DFT results

In₄Sn₂SeS [I4̄] by HSE06 hybrid DFT => conventional cell volume 511.1 Å³, number of formula units Z 2, volume per atom 31.95 Å³
Ru3RhAl4 [Im-3m] by DFT (PBE) => conventional cell volume 216.3 Å³, number of atoms in the cell 16
C₂₀H₃₀Li₂N₂O₁₂ [P1̄] by r2SCAN+rVV10 => unit cell volume (Z = 1) 583.4 Å³
In₃GaSbAs₃ [R3m] by GAM => unit cell volume (hexagonal axes) 747.2 Å³, number of formula units Z 3
RbBiTe₂ [P6₃/mmc] by WC => cell volume V (Z = 2) 304.6 Å³, volume per atom 38.07 Å³
potassium niobate [Amm2] by MACE-MPA-0 (machine-learned potential) => cell volume (Z = 2) 137.4 Å³
Hf₃SnN [Cmcm] by PET-OMat-S (machine-learned potential) => unit cell volume 355.6 Å³, number of formula units Z 4, volume per atom 17.78 Å³
Sr₂MnSbO₆ [I4/m] by r2SCAN+U => volume of the conventional unit cell 249.8 Å³, number of formula units Z 2